Calculated properties

Ni2(O3)(SO4) (space group Pmn21) by r2SCAN+U => E above hull 243 meV atom⁻¹, ρ_calc 4.20 g/cm³
monoclinic AuKBr₂Cl₂ (space group C2/c) by r2SCAN+rVV10 => B/G 2.51, longitudinal sound velocity vL 2.38 km s⁻¹, vt 1.21 km s⁻¹, vm 1.36 km s⁻¹, Debye temperature 132 K, minimal lattice thermal conductivity (k_min) 0.29 W/m·K
monoclinic Sn₂AuCa₈ (space group C2/m) by r2SCAN meta-GGA => average Ca Bader charge 1.18 e, average Au Bader charge -3.76 e, average Sn Bader charge -2.84 e
Rb4Ce3PuSe8 (space group R-3m) by r2SCAN+rVV10 => E above hull 0.0 meV atom⁻¹, cohesive energy 4.57 eV atom⁻¹, ρ_calc 5.21 g/cm³, formation energy with SOC -1.961 eV atom⁻¹
triclinic AlYBa₂Se₅ (space group P1̄), point defect Al_Y by r2SCAN+rVV10 with HSE06 band edges => zero-phonon line for electron capture in charge state +1 2.22 eV, lattice relaxation energy for electron capture by the +1 charge state 0.81 eV, mean phonon energy of the q → q − 1 electron-capture transition with q = +1 22 meV, Huang–Rhys factor (lower bound) for electron capture in the +1 charge state 36.6, classical electron capture barrier ΔEb (initial charge +1) 0.62 eV, free-to-bound emission peak (radiative electron capture, initial q = +1) 1.41 eV
tetragonal Al₅NiCoRu₃ (space group P4mm) by DFT (PBEsol) => softest optical mode frequency at q = 0 (negative if unstable) 85.12 cm^-1
monoclinic SnY₄AsSe₂ (space group P2/m) by r2SCAN+rVV10 => C44 62.3 GPa, C55 62.1 GPa, C66 49.5 GPa, C15 -20.2 GPa, C25 18.4 GPa, C35 1.0 GPa
tetragonal Al₂Zn₂La (space group P4/mmm) by WC => C33 155.9 GPa, C44 85.19 GPa, VRH Poisson's ratio 0.182, isotropic aggregate VP 5.671 km s⁻¹, polycrystalline transverse sound velocity 3.535 km s⁻¹, Debye characteristic temperature from elastic data 432.2 K
trigonal ordered CGe₃.₅Si₁.₅ (space group P3m1) by vdW-DF3-opt2 => mean atomic volume 18.5 Å3/atom
alpha-Al2O3 (space group R-3c), C on Al's site next to a vacancy of O by HSE06 hybrid DFT (remark: C_Al–v_O(-4) can rearrange into a lower defect; C_Al–v_O(-4) may not be converged; C_Al–v_O can rearrange into a lower defect; the host may rearrange around C_Al–v_O(-4)) => metastable (-3/-4) charge transition level above the VBM 6.77 eV, metastable (-3/-4) charge transition level below the CBM 1.33 eV
orthorhombic CdTl₂RbCl₅ (space group Immm) by r2SCAN+rVV10 => mean atomic volume 30.9 Å3/atom
monoclinic BiPt₂ (space group C2/m) by r2SCAN meta-GGA => resistivity × MFP, worst axis 17.8 ×10⁻¹⁶ Ω m²
monoclinic CaAg₂TlCl₈ (space group P2/m) by r2SCAN+rVV10 => magnitude of ms(Ag) with SOC 0.18 μ_B
tetragonal BiRhBaAs (space group P4/nmm) by r2SCAN+rVV10 => reflectance at a wavelength of 450 nm 39 %, reflectance at a wavelength of 550 nm 43 %, reflectance at a wavelength of 633 nm 55 %, reflectance at a wavelength of 650 nm 56 %
hexagonal Ga₃PtY₃Ge₂ (space group P6̄2m) by r2SCAN meta-GGA (remark: metallic, and in good metals electrons carry most of the heat) => B/G 2.51, longitudinal sound velocity vL 4.27 km s⁻¹, vt 2.18 km s⁻¹, vm 2.44 km s⁻¹, Debye temperature 268 K, minimal lattice thermal conductivity (k_min) 0.65 W/m·K
LaIrSiP (space group P4/nmm) by r2SCAN meta-GGA => P 3p PDOS per atom integrated over occupied states 3.8, centre of gravity of the occupied P 3p states with respect to the Fermi energy -2.73 eV